{"formula": "Bi2Te3", "sg": "R3m", "xc": "r²SCAN+rVV10", "CV at 50 K [J/(mol K)]": 80.0, "CV at 100 K [J/(mol K)]": 110.0, "CV at 200 K [J/(mol K)]": 120.5, "CV at 298 K [J/(mol K)]": 123.0, "CV at 600 K [J/(mol K)]": 124.5, "CV at 1000 K [J/(mol K)]": 124.5, "experiment": "Bi2Te3 (R-3m): heat capacity 120.4 J/(mol K)"}
{"formula": "TiCu2Ga", "sg": "Fm-3m", "case": "on the lattice of TiCu2Al", "xc": "PBEsol+DMFT", "electronic specific-heat coefficient γ [mJ/(mol K²)]": 4.616}
{"formula": "anti-NiAs-type NbN", "xc": "PBEsol+DMFT", "electronic specific-heat coefficient γ [mJ/(mol K²)]": 1.052, "experiment": "NbN (phase not stated): Sommerfeld coefficient 2.6 mJ/(mol K²) (low-temperature specific heat)"}
{"formula": "Zr₄Nb₂Ge₃C₃", "sg": "C2/c", "xc": "r2SCAN", "E above hull [meV atom⁻¹]": 36, "cohesive energy per atom [eV/atom]": 6.65, "total DOS at the Fermi energy [per eV per atom]": 0.39, "unrenormalised electronic heat capacity coefficient [mJ/(mol K²)]": 11.2, "crystallographic density Dx [g/cm3]": 7.09}
{"formula": "Cr2Te2BrCl", "sg": "Pmm2", "xc": "r²SCAN+rVV10", "CV at 50 K [J/(mol K)]": 51.0, "CV at 100 K [J/(mol K)]": 100.8, "CV at 200 K [J/(mol K)]": 133.2, "CV at 298 K [J/(mol K)]": 141.6, "CV at 600 K [J/(mol K)]": 147.6, "CV at 1000 K [J/(mol K)]": 148.8}
{"formula": "Ti₄Nb₂In₂C", "sg": "I4/mmm", "xc": "r2SCAN", "E above hull [meV atom⁻¹]": 75, "cohesive energy per atom [eV/atom]": 5.26, "total DOS at the Fermi energy [per eV per atom]": 0.66, "unrenormalised electronic heat capacity coefficient [mJ/(mol K²)]": 13.95, "crystallographic density Dx [g/cm3]": 6.87}
{"formula": "RhIr₃Si₂", "sg": "Pmc2₁", "xc": "r2SCAN", "E above hull [meV atom⁻¹]": 63, "cohesive energy per atom [eV/atom]": 6.59, "total DOS at the Fermi energy [per eV per atom]": 0.49, "unrenormalised electronic heat capacity coefficient [mJ/(mol K²)]": 6.96, "crystallographic density Dx [g/cm3]": 15.23, "SOC-corrected formation energy [eV/atom]": -0.542}
{"formula": "orthorhombic BaF2", "sg": "Pnma", "xc": "r2SCAN", "S_vib at 50 K [J/(mol K)]": 10.5, "S_vib at 100 K [J/(mol K)]": 33.0, "S_vib at 200 K [J/(mol K)]": 71.7, "S_vib at 298 K [J/(mol K)]": 98.7, "S_vib at 600 K [J/(mol K)]": 149.1, "S_vib at 1000 K [J/(mol K)]": 186.9, "experiment": "BaF2 (Fm-3m): standard entropy 96.7 J/(mol K) (298.15 K)"}
{"formula": "L12 TaRh₃", "sg": "Pm-3m", "xc": "PBEsol+DMFT", "electronic specific-heat coefficient γ [mJ/(mol K²)]": 5.300}
{"formula": "CuMnSe₂", "sg": "P-4m2", "xc": "r2SCAN", "E above hull [meV atom⁻¹]": 30, "cohesive energy per atom [eV/atom]": 3.59, "total DOS at the Fermi energy [per eV per atom]": 0.43, "unrenormalised electronic heat capacity coefficient [mJ/(mol K²)]": 4.04, "crystallographic density Dx [g/cm3]": 5.17}
{"formula": "Pb₂Ti₄O₉F₂", "sg": "C2/m", "xc": "r2SCAN", "S_vib at 50 K [J/(mol K)]": 39, "S_vib at 100 K [J/(mol K)]": 110, "S_vib at 200 K [J/(mol K)]": 257, "S_vib at 298 K [J/(mol K)]": 379, "S_vib at 600 K [J/(mol K)]": 639, "S_vib at 1000 K [J/(mol K)]": 847}
{"formula": "Sr4Ca8Mg", "sg": "C2/m", "xc": "r2SCAN", "E above hull [meV atom⁻¹]": 42, "cohesive energy per atom [eV/atom]": 1.94, "total DOS at the Fermi energy [per eV per atom]": 1.15, "unrenormalised electronic heat capacity coefficient [mJ/(mol K²)]": 35.1, "crystallographic density Dx [g/cm3]": 1.96}
{"formula": "NbCoB", "sg": "P-62m", "xc": "r2SCAN", "E above hull [meV atom⁻¹]": 9, "cohesive energy per atom [eV/atom]": 6.34, "total DOS at the Fermi energy [per eV per atom]": 0.34, "unrenormalised electronic heat capacity coefficient [mJ/(mol K²)]": 2.37, "crystallographic density Dx [g/cm3]": 8.19}
{"formula": "cubic quadruple perovskite LaMn₇O₁₂", "xc": "r2SCAN", "E above hull [meV atom⁻¹]": 5, "cohesive energy per atom [eV/atom]": 5.35, "total DOS at the Fermi energy [per eV per atom]": 0.15, "unrenormalised electronic heat capacity coefficient [mJ/(mol K²)]": 7.4, "crystallographic density Dx [g/cm3]": 5.73}
{"formula": "Sc₃MgIn₄", "sg": "I4/mmm", "xc": "r2SCAN", "E above hull [meV atom⁻¹]": 23, "cohesive energy per atom [eV/atom]": 3.40, "total DOS at the Fermi energy [per eV per atom]": 0.47, "unrenormalised electronic heat capacity coefficient [mJ/(mol K²)]": 8.96, "crystallographic density Dx [g/cm3]": 5.80}
{"formula": "DyMoO₄Cl", "sg": "C2/m", "xc": "r2SCAN", "CV at 50 K [J/(mol K)]": 34.3, "CV at 100 K [J/(mol K)]": 77.0, "CV at 200 K [J/(mol K)]": 118.3, "CV at 298 K [J/(mol K)]": 137.2, "CV at 600 K [J/(mol K)]": 161.0, "CV at 1000 K [J/(mol K)]": 169.4}
{"formula": "Ag₄Zn₃Ga", "sg": "P4/mmm", "xc": "r2SCAN", "E above hull [meV atom⁻¹]": 44, "cohesive energy per atom [eV/atom]": 2.34, "total DOS at the Fermi energy [per eV per atom]": 0.22, "unrenormalised electronic heat capacity coefficient [mJ/(mol K²)]": 4.08, "crystallographic density Dx [g/cm3]": 9.13}
{"formula": "WTiSiC₃", "sg": "P3m1", "xc": "PBEsol+DMFT", "electronic specific-heat coefficient γ [mJ/(mol K²)]": 7.146}
{"formula": "Sr₂Au₂Bi", "sg": "P4/mbm", "xc": "r²SCAN+rVV10", "E above hull [meV atom⁻¹]": 77, "cohesive energy per atom [eV/atom]": 3.61, "total DOS at the Fermi energy [per eV per atom]": 0.42, "unrenormalised electronic heat capacity coefficient [mJ/(mol K²)]": 5.00, "crystallographic density Dx [g/cm3]": 9.23, "SOC-corrected formation energy [eV/atom]": -0.800}
{"formula": "ScZr₂Ru₂", "sg": "Cmcm", "xc": "r2SCAN", "E above hull [meV atom⁻¹]": 26, "cohesive energy per atom [eV/atom]": 6.17, "total DOS at the Fermi energy [per eV per atom]": 0.41, "unrenormalised electronic heat capacity coefficient [mJ/(mol K²)]": 4.85, "crystallographic density Dx [g/cm3]": 7.82}
{"formula": "Ba2MgTeO6", "sg": "Fm-3m", "xc": "PET-OMAD-S (machine-learned potential)", "lowest optical phonon frequency at Γ (imaginary shown as negative) [1/cm]": 103.6, "directionally averaged linear coefficient of thermal expansion (CTE) at 300 K [ppm/K]": 12.14, "Grüneisen constant γ at 300 K": 1.764, "heat capacity Cp at 300 K [J/(mol K)]": 207.3, "absolute entropy at 298.15 K [J/(mol K)]": 230.8}
{"formula": "GaBi₂", "sg": "P6/mmm", "xc": "r²SCAN+rVV10", "E above hull [meV atom⁻¹]": 216, "cohesive energy per atom [eV/atom]": 2.49, "total DOS at the Fermi energy [per eV per atom]": 0.47, "unrenormalised electronic heat capacity coefficient [mJ/(mol K²)]": 3.30, "crystallographic density Dx [g/cm3]": 9.36, "SOC-corrected formation energy [eV/atom]": 0.228}
{"formula": "La₂(SO₄)₃", "sg": "R-3c", "xc": "r2SCAN", "CV at 50 K [J/(mol K)]": 97, "CV at 100 K [J/(mol K)]": 158, "CV at 200 K [J/(mol K)]": 230, "CV at 298 K [J/(mol K)]": 280, "CV at 600 K [J/(mol K)]": 364, "CV at 1000 K [J/(mol K)]": 398, "experiment": "La2(SO4)3 (C2/c): heat capacity 66.9 cal/(mol K) (273 to 373 K)"}
{"formula": "L12 Ni3Ge", "sg": "Pm-3m", "case": "element: Ni", "xc": "r²SCAN, harmonic, at constant volume", "lattice specific heat at 298 K in the harmonic approximation (r2SCAN) [J/(mol K)]": 92.4}